1. quadruple perovskite CaCu3Fe4O12 [Im-3]: r2SCAN maximum local magnetic moment 3.14 μ_B, saturation magnetic polarisation J_s 0.80 T, magnitude of the spin polarization at the Fermi level 69 %
2. γ′-Fe4N [Pm-3m]: r2SCAN maximum local magnetic moment 3.12 μ_B, saturation magnetic polarisation J_s 2.33 T, magnitude of the spin polarization at the Fermi level 60 %, min(E_non-FM) − E_FM 272 meV per magnetic atom; vs observed: ordered moment = 2 μB (for Fe, face-centre site), saturation magnetisation = 1.89 T (cubic, 298 K)
3. ZrCoSn [P-62m]: r2SCAN maximum local magnetic moment 1.33 μ_B, saturation magnetic polarisation J_s 0.00 T, magnitude of the spin polarization at the Fermi level 0.0 %, min(E_non-FM) − E_FM -90 meV per magnetic atom
4. MnNi2BeP [P4/nmm]: r2SCAN+rVV10 maximum local magnetic moment 3.45 μ_B, saturation magnetic polarisation J_s 0.00 T, magnitude of the spin polarization at the Fermi level 0.0 %, min(E_non-FM) − E_FM -138 meV per magnetic atom
5. Fe3CrO6 [Cm]: r2SCAN maximum local magnetic moment 3.72 μ_B, saturation magnetic polarisation J_s 0.22 T, min(E_non-FM) − E_FM -284 meV per magnetic atom
6. cubic antiperovskite Mn3AgN: r2SCAN maximum local magnetic moment 3.30 μ_B, saturation magnetic polarisation J_s 1.96 T, magnitude of the spin polarization at the Fermi level 19 %, min(E_non-FM) − E_FM 12 meV per magnetic atom; vs observed: ordered moment = 3.1 μB (for Mn)
7. LaCu3Mn4O12 [Im-3]: r2SCAN maximum local magnetic moment 2.73 μ_B, saturation magnetic polarisation J_s 0.60 T, magnitude of the spin polarization at the Fermi level 100 %, min(E_non-FM) − E_FM 33 meV per magnetic atom
8. Ba4Co2Ti2O11 [I4/mmm]: r2SCAN maximum local magnetic moment 2.75 μ_B, saturation magnetic polarisation J_s 0.00 T, min(E_non-FM) − E_FM -9.4 meV per magnetic atom
9. CeRh [Pm-3m]: PBE maximum local magnetic moment 0.51 μ_B, saturation magnetic polarisation J_s 0.15 T, magnitude of the spin polarization at the Fermi level 68 %, min(E_non-FM) − E_FM 7 meV per magnetic atom
10. CaFe4B4 [P42/n]: PBE maximum local magnetic moment 0.95 μ_B, saturation magnetic polarisation J_s 0.00 T, magnitude of the spin polarization at the Fermi level 0.0 %, min(E_non-FM) − E_FM -8 meV per magnetic atom
11. Cs3FeBr5 [I4/mcm]: r2SCAN+U (remark: the magnetic order is undecided) maximum local magnetic moment 3.55 μ_B, saturation magnetic polarisation J_s 0.13 T, min(E_non-FM) − E_FM 0.0 meV per magnetic atom
12. GdZn2In [Pmma]: r2SCAN maximum local magnetic moment 7.20 μ_B, saturation magnetic polarisation J_s 0.00 T, magnitude of the spin polarization at the Fermi level 0.0 %, min(E_non-FM) − E_FM -26 meV per magnetic atom
13. Mn8Co5Pd3 [Pm-3m]: r2SCAN (remark: the magnetic order is undecided) maximum local magnetic moment 3.53 μ_B, saturation magnetic polarisation J_s 2.03 T, magnitude of the spin polarization at the Fermi level 36 %, min(E_non-FM) − E_FM 1 meV per magnetic atom
14. Y6NiGa2 [Immm]: r2SCAN maximum local magnetic moment 0.18 μ_B, saturation magnetic polarisation J_s 0.00 T, magnitude of the spin polarization at the Fermi level 0.0 %, min(E_non-FM) − E_FM -2.5 meV per magnetic atom
15. Mn3RhSi [P21]: PBE maximum local magnetic moment 3.03 μ_B, saturation magnetic polarisation J_s 0.00 T, magnitude of the spin polarization at the Fermi level 0.0 %, min(E_non-FM) − E_FM -171 meV per magnetic atom
16. RbGdTe4 [P4/nbm]: r2SCAN+rVV10 maximum local magnetic moment 7.07 μ_B, saturation magnetic polarisation J_s 0.00 T, min(E_non-FM) − E_FM -3 meV per magnetic atom
17. MoO2 [Pnma]: r2SCAN+U maximum local magnetic moment 1.16 μ_B, saturation magnetic polarisation J_s 0.60 T, min(E_non-FM) − E_FM 30 meV per magnetic atom
18. TlMnF6 [P-1]: r2SCAN+U maximum local magnetic moment 3.29 μ_B, saturation magnetic polarisation J_s 0.00 T, min(E_non-FM) − E_FM -2 meV per magnetic atom
19. Co2Zn [Fd-3m]: PBE maximum local magnetic moment 1.64 μ_B, saturation magnetic polarisation J_s 0.97 T, magnitude of the spin polarization at the Fermi level 60 %, min(E_non-FM) − E_FM 68.9 meV per magnetic atom
20. MgFeCrO4 [Imma]: PBE maximum local magnetic moment 3.44 μ_B, saturation magnetic polarisation J_s 0.32 T, min(E_non-FM) − E_FM -272 meV per magnetic atom
21. MnFeTaO6 [P-421m]: r2SCAN maximum local magnetic moment 3.82 μ_B, saturation magnetic polarisation J_s 0.00 T, min(E_non-FM) − E_FM -96.7 meV per magnetic atom
22. NiCrS2 [R3m]: r2SCAN maximum local magnetic moment 2.79 μ_B, saturation magnetic polarisation J_s 0.39 T, magnitude of the spin polarization at the Fermi level 77 %, min(E_non-FM) − E_FM 24 meV per magnetic atom
23. Zr2Te3 [R3m]: r2SCAN+D4 (remark: the magnetic order is undecided) maximum local magnetic moment 0.39 μ_B, saturation magnetic polarisation J_s 0.13 T, magnitude of the spin polarization at the Fermi level 34 %, min(E_non-FM) − E_FM 1 meV per magnetic atom
24. pyrochlore Hg2Ni2OF6: r2SCAN+U maximum local magnetic moment 1.74 μ_B, saturation magnetic polarisation J_s 0.00 T, min(E_non-FM) − E_FM -15 meV per magnetic atom